First-principles data

Crystal & Symmetry & Case & Theory & Remark & Result \\
\hline
Sc$_{2}$RhPt intermetallic & No. 123 & - & DFT-r2SCAN & - & single-crystal elastic constant C11 191 GPa; single-crystal elastic constant C12 127 GPa; single-crystal elastic constant C13 134 GPa; single-crystal elastic constant C33 185 GPa; single-crystal elastic constant C44 56.4 GPa; single-crystal elastic constant C66 56.0 GPa \\
TbErAg2Se4 & Cmm2 & Er vacancy & r2SCAN with HSE06 band edges & further charges may be stable; 4f levels left out & (2−/3−) charge transition level above the VBM 0.16 eV; (2−/3−) charge transition level below the CBM 1.66 eV \\
FeSeS & No. 31 & - & DFT-HSE06 & - & calculated smallest direct gap 2.30 eV; calculated energy gap including spin-orbit interaction 1.85 eV \\
monoclinic HfO$_{2}$ & - & Lu$_{Hf}$-Mg$_{Hf}$ associate & PBE0 & the host may rearrange around Lu_Hf–Mg_Hf(0); the host may rearrange around Lu_Hf–Mg_Hf(-1) & (0/−) charge transition level above the VBM 1.40 eV \\
amorphous Hf$_{19.6}$La$_{13.9}$Ti$_{2.1}$O$_{64.3}$ & - & - & r2SCAN+rVV10 & a learned potential made the glass & density ρ 7.668 g/cc; E-modulus 104.612 GPa; average cation CN 6.451; mean nearest-neighbour bond distance 2.261 angstrom; formation energy -3.740 eV atom⁻¹ \\
NbW & Cmmm & - & PET-OMat-S (machine-learned potential) & - & formation energy per atom -0.03 eV atom⁻¹ \\
Co$_{3}$Ir intermetallic & No. 25 & - & DFT-r2SCAN & - & abs. cross section per particle volume (small sphere in water, 400–700 nm) 9.2 μm²/μm³; abs. cross section per particle volume (small sphere in water, 700–1350 nm) 3.2 μm²/μm³ \\
lanthanum magnesium zinc sulfide La$_{2}$MgZnS$_{5}$ & No. 36 & holes in the valence band & r2SCAN + SOC & - & peak relaxation-time-normalized power factor at 300 K 7.1 ×10¹⁰ W/(m K² s); peak relaxation-time-normalized power factor at 600 K 17 ×10¹⁰ W/(m K² s) \\